First-principles data

Al3O (P6_322, #182) by r²SCAN => unit cell volume 105.4 Å³, number of formula units Z 2
Y2Sc2InGa2N7 (Imm2, #44) by PET-OMat-S (machine-learned potential) => unit cell volume 343.2 Å³, number of atoms in the cell 28
Nb8MoW (P-1, #2) by GGA-PBEsol => unit cell volume 170.4 Å³, number of formula units Z 1
AgAl (R-3m, #166) by EAM (force field) (remark: doubtful: it relaxed to a cell whose proportions differ from the given one's by over 8%) => unit cell volume (hexagonal axes, Z = 3) 99.87 Å³, volume per atom 16.65 Å³